Calculated properties

1. monoclinic In4Al2NP5 (Pm), Si(Al) (site 2 of 2), 1/4 substitution: r²SCAN+rVV10 energy of substitution 1.6 eV
2. monoclinic In5Ga2As7 (Cm), Sn(Ga) (site 1 of 2), 1/6 substitution: mBEEF (remark: doubtful: it includes the strain energy of another functional's geometry) energy of substitution 0.7 eV
3. cubic LaAuCu4 (F-43m), Cd(Au), 1/4 substitution: r2SCAN meta-GGA energy of substitution 0.5 eV
4. AuAg15In4 (P4/mmm), Si substituting for In (site 2 of 2), 1 in 8: r2SCAN meta-GGA (remark: doubtful) energy of substitution 1.2 eV
5. wurtzite GaAs (P63mc), Li substituting for Ga, 1 in 18: r²SCAN+D3(BJ) (remark: doubtful: it includes the strain energy of another functional's geometry) energy of substitution 1.3 eV
6. Mg2TiRh4In (P4/mmm), Si substituting for In, 1 in 4: HSE06 hybrid DFT energy of substitution -0.9 eV
7. cubic PdAl (P2_13), Fe(Al), 1/16 substitution: DFT (PBEsol) energy of substitution 2.2 eV
8. hexagonal La3TiSb5 (P6_3/mcm), Ga(Sb) (8-fold site), 1/20 substitution: r²SCAN+SOC (remark: doubtful: it includes the strain energy of another functional's geometry) energy of substitution 1.4 eV
9. Ti2Rh (I4/mmm), W substituting for Rh, 1 in 9: SG4 energy of substitution 2.1 eV
10. orthorhombic CaSn2O4 (Imma), Ge(Sn) (6-fold site), 1/8 substitution: HSE06 hybrid DFT energy of substitution 0.1 eV
11. InGa3PAs3 (P1), Pb substituting for Ga (next to 3 As and 1 P), 1 in 12: PET-OMat-S (machine-learned potential) energy of substitution 1.3 eV
12. Mn3Co4Pt (P-4m2), Fe substituting for Co (site 2 of 3), 1 in 16: r2SCAN meta-GGA (remark: doubtful: the cells may be in different spin or electronic states, so their differences needn't come from the stated change) energy of substitution 0.2 eV
13. ZrTi5NbN7 (Cm), Se substituting for N (site 1 of 7), 1 in 21: DFT (PBEsol) energy of substitution 4.3 eV
14. trigonal Sr3Mn2FeO9 (P3m1), Na(Sr) (site 2 of 3), 1/9 substitution: DFT (PBEsol) energy of substitution 4.1 eV
15. monoclinic Sc4SbS2 (P2_1/m), Cl(S), 1/8 substitution: HSE06 hybrid DFT (remark: doubtful: it includes the strain energy of another functional's geometry) energy of substitution 1.9 eV
16. Cu2SnTe3 (Cm), I substituting for Te (next to 3 Cu and 1 Sn), 1 in 15: HSE06 hybrid DFT energy of substitution 0.4 eV
17. Sr2Co2O5 (Cm), Mn substituting for Co (site 1 of 2), 1 in 8: vdW-DF2 (remark: doubtful: it includes the strain energy of another functional's geometry) energy of substitution -2.2 eV
18. hexagonal ZrP (P63/mmc), B substituting for P (site 1 of 2), 1 in 16: MACE-MPA-0 (machine-learned potential) energy of substitution 1.4 eV
19. CdI2-type silicon disulfide, Te(S), 1/48 substitution: rVV10 energy of substitution 1.7 eV
20. orthorhombic MnAl6 (Cmcm), Ge(Mn), 1/6 substitution: DFT-LDA (remark: doubtful: it includes the strain energy of another functional's geometry) energy of substitution 2.8 eV
21. trigonal Ti3Ta2NbRu6 (P-3m1), W(Ta), 1/8 substitution: DFT-LDA (remark: doubtful: it includes the strain energy of another functional's geometry) energy of substitution 1.4 eV
22. Mo3VS3Se5 (P3m1), Ti substituting for Mo (site 1 of 3), 1 in 9: r²SCAN+rVV10 energy of substitution -0.5 eV
23. Zn2TiO4 (P4322), Te substituting for Zn (6-fold site), 1 in 8: MACE-MPA-0 (machine-learned potential) energy of substitution 4.1 eV
24. Rb2LaOsO6 (Fm-3m), Sc substituting for La, 1 in 4: DFT (PBEsol) energy of substitution 0.9 eV
25. LaSe2 (C2/m), S substituting for Se (next to 4 La and 1 Se), 1 in 16: HSE06 hybrid DFT (remark: doubtful: it includes the strain energy of another functional's geometry) energy of substitution -0.2 eV
26. Si (P21/m), P substituting for Si (site 6 of 9), 1 in 36: DFT (PBEsol) (remark: doubtful) energy of substitution 0.1 eV
27. ScTe (P63/mmc), Ta substituting for Sc, 1 in 16: DFT (PBEsol) (remark: doubtful: two programs disagree under PBEsol) energy of substitution 3.2 eV
28. tetragonal titanium disulfide (I4_1/amd), Sn(Ti), 1/8 substitution: HSE06 hybrid DFT (remark: doubtful: it includes the strain energy of another functional's geometry) energy of substitution 3.5 eV
29. CaCo2Si2N (I4/mmm), B substituting for N, 1 in 5: optPBE-vdW (remark: doubtful: it includes the strain energy of another functional's geometry) energy of substitution 3.1 eV
30. tetragonal Ru2Al3 (I4/mmm), Si(Ru), 1/10 substitution: DFT (PBEsol) energy of substitution 2.1 eV
31. trigonal HfMoCN (P31m), W(Mo) (3-fold site), 1/9 substitution: PET-OMAD-S (machine-learned potential) energy of substitution 0.2 eV
32. Rh7Ni2 (P-31m), Fe substituting for Ni, 1 in 6: HSE06 hybrid DFT (remark: doubtful) energy of substitution -0.6 eV